Cmc21 Sr2Nb2O7(010) on Fd-3m Si(100) by r2SCAN+rVV10 -> shortest distance across 1.67 Å, interface dipole -1.35 eV
rhombohedral Pt3Te4(0001) on top of tetragonal ZnSnAs2(110) by r2SCAN+rVV10 -> shortest distance across 2.76 Å, interface dipole 0.00 eV
monoclinic Ni3Sn4(100) on top of cubic ZnS(100) by r2SCAN+rVV10 -> shortest distance across 2.15 Å
I-42d MgGeP2(001) on Fm-3m SrO(100) by r2SCAN+rVV10 -> shortest distance across 1.71 Å
Fm-3m TiN(100) on I4/mmm Ba4Sb2O(001) by r2SCAN+rVV10 -> shortest distance across 2.82 Å, interface dipole 0.468 eV
face-centered cubic Al(111) on top of antifluorite K2S(111) by r2SCAN+rVV10 -> shortest distance across 3.47 Å, interface dipole 1.12 eV
CsCl-type HoRh(100) on top of β-SiB3(010) by r2SCAN+rVV10 -> shortest distance across 2.16 Å, interface dipole -0.612 eV
orthorhombic CuTe(001) on top of orthorhombic GeSe(100) by r2SCAN+rVV10 -> shortest distance across 3.48 Å, interface dipole -0.25 eV